When O migration by the vacancy mechanism in brookite TiO2 in Pbca (charge: -2, path: the easiest that leads in all three directions) is calculated with r2SCAN on a learned potential's paths, the migration barrier in all three directions is 1.58 eV. We ran r2SCAN on a learned potential's paths on interstitial Mg (Mgᵢ) diffusion in In₂Mg₅ in Ibam (path: the easiest that leads in all three directions) and found that its migration barrier in all three directions is 0.72 eV. When interstitial Ag (Agᵢ) diffusion in AlMg₂AgS₄ in I4̄2m (ion charge: 1, path: the easiest that leads in all three directions) is calculated with r2SCAN on a learned potential's paths, the migration barrier in all three directions is 0.78 eV. When interstitial N (Nᵢ) diffusion in Th₂BiN₂ in I4/mmm (path: the easiest that leads in all three directions) is calculated with r2SCAN on a learned potential's paths, the migration barrier in all three directions is 2.29 eV.